## La3YS6 [P3m1]
PBEsol results
low-frequency dielectric constant: 19.5

## BaPd2Zn [R-3m]
r2SCAN results
phonon resistivity ρph perpendicular to c at T = 300 K: 9.697 μΩ cm
c-axis ρe-ph at 300 K: 30.65 μΩ cm
electron-phonon coupling strength λ: 0.245
electronic MFP λe (T = 300 K): 13.39 nm

## Sr₂Ru₃O₉ [I23]
r2SCAN results
ρ_calc: 5.44 g/cm3
energy above the convex hull of competing phases: 10 meV atom⁻¹
cohesive energy Ec: 5.23 eV atom⁻¹
Fermi-level density of states: 0.34 per eV per atom

## Mg₃Cd [P6₃/mmc]
r2SCANh results
cell volume per atom: 21.4 A^3/atom

## TlPaCl₅ [C2/c]
r2SCAN+rVV10 results
cell volume per atom: 30.4 A^3/atom

## SrO2 [Pnma]
TASK results
50th-percentile optical transition energy: 11.85 eV

## Ba₂HfTcO₆ [Fm3̄m]
r2SCAN results
electron effective mass: 0.66 m_e

## PdZrF₆ [R3̄]
r2SCAN results
per-atom electron population of the occupied Pd(4d) states: 8.2
occupied Pd 4d band centre relative to the VBM: -1.25 eV
per-atom electron population of the occupied Zr(4d) states: 1.5
occupied Zr 4d band centre relative to the VBM: -4.43 eV
per-atom electron population of the occupied F(2p) states: 5.6
occupied F 2p band centre relative to the VBM: -3.47 eV

## scheelite-type GdVO₄
r2SCAN results
ρ_calc: 6.18 g/cm3
energy above the convex hull of competing phases: 22 meV atom⁻¹
cohesive energy Ec: 6.57 eV atom⁻¹
experimental value: GdVO4 (zircon, I41/amd): density = 5.48 g/cm³ (single crystal)

## CuAu₅Si [P4/mmm]
r2SCAN results
per-atom electron population of the occupied Cu(3d) states: 9.8
DOS-weighted average of E − EF over occupied Cu 3d states: -2.43 eV
per-atom electron population of the occupied Au(5d) states: 9.7
DOS-weighted average of E − EF over occupied Au 5d states: -4.82 eV
per-atom electron population of the occupied Si(3p) states: 3.1
DOS-weighted average of E − EF over occupied Si 3p states: -4.90 eV

## Y₃AgGa₂ [P4/mmm]
HSE06 results
remark: without LO-TO splitting
highest-frequency Γ mode without LO–TO splitting: 163 cm-1

## Mg₃ZnO₄ [Cm]
r2SCAN results
elastic modulus c46: 3.4 GPa